Formula	Symmetry	Functional	Unit cell volume [Å³]	Number of atoms in the cell
BeMg2Zn2SeTe4	Cm	PET-OMat-S+D3(BJ) (machine-learned potential)	1098	40